First-principles data

formula & symmetry & case & functional & median free path (heat carriers) [nm] & median speed (heat carriers) [km/s] & median lifetime (heat carriers) [ps] \\
\hline
palladium diphosphide & C2/c & for T = 600 K & r2SCAN meta-GGA & 87 & 3.1 & 27 \\
AgGeSiP$_3$ & Cm & for T = 600 K & r2SCAN meta-GGA & 81 & 2.9 & 25 \\
MgBeSi$_2$As$_4$ & I$\bar{4}$ & for T = 300 K & r2SCAN meta-GGA & 200 & 2.8 & 61 \\
NiAuF & Pmn2$_1$ & for T = 300 K & r2SCAN meta-GGA & 6.3 & 1.5 & 4.6 \\
Ca$_2$CrNbO$_6$ & P2$_1$/c & for T = 300 K & r²SCAN+U & 48 & 4.0 & 9.5 \\
γ-magnesium orthogermanate & - & for T = 600 K & r2SCAN meta-GGA & 39 & 4.7 & 7.5 \\
apatite-type Ba$_5$Os$_3$O$_{15}$Cl & - & for T = 600 K & r2SCAN meta-GGA & 5.7 & 1.7 & 3.3 \\
Th$_3$Sb$_4$ & I$\bar{4}$3d & for T = 600 K & r²SCAN+rVV10 & 16 & 1.8 & 8.6 \\
manganochromite (manganese(II) chromite) & - & for T = 600 K & r²SCAN+U & 64 & 3.8 & 12 \\
Hg$_2$NpO$_4$ & P$\bar{1}$ & for T = 300 K & r²SCAN+rVV10 & 7.2 & 1.8 & 4.5 \\
LaMg$_2$TaN$_4$ & Pmn2$_1$ & for T = 600 K & r2SCAN meta-GGA & 44 & 2.7 & 13 \\
γ-dicalcium germanate & - & for T = 600 K & r2SCAN meta-GGA & 21 & 3.3 & 5.2 \\
beryllium sulphide & P6$_3$mc & for T = 300 K & r2SCAN meta-GGA & 160 & 4.7 & 31 \\
palladium diarsenide & C2/c & for T = 300 K & r2SCAN meta-GGA & 130 & 2.4 & 49 \\
GaGeMoO$_6$ & P4$_2$nm & for T = 600 K & r²SCAN+U & 19 & 4.1 & 4.0 \\
iron(II) aluminate & I4$_1$/amd & for T = 600 K & r²SCAN+U & 17 & 4.1 & 3.9 \\
AgCrZrS$_4$ & Imma & for T = 300 K & r2SCAN meta-GGA & 21 & 2.3 & 11 \\
ordered TiGe$_{0.75}$Si$_{0.25}$ & P2$_1$/m & for T = 300 K & r2SCAN meta-GGA & 62 & 3.3 & 16 \\
CaAl$_{12}$Si$_4$O$_{27}$ & P$\bar{3}$ & for T = 300 K & r2SCAN meta-GGA & 37 & 5.5 & 7.0 \\
CaSiP2 & P41212 & at 600 K & r2SCAN meta-GGA & 14 & 3.1 & 4.2 \\
HgGa$_4$Sb$_4$Te & R3m & for T = 300 K & r²SCAN+rVV10 & 24 & 1.7 & 14 \\
Y$_4$C$_7$ & P2$_1$/c & for T = 300 K & r2SCAN meta-GGA & 45 & 3.2 & 14 \\
CuInF$_6$ & R$\bar{3}$ & for T = 600 K & r2SCAN meta-GGA & 16 & 3.2 & 5.2 \\
copper(II) uranate & P2$_1$/c & for T = 600 K & r2SCAN meta-GGA & 16 & 2.5 & 5.8 \\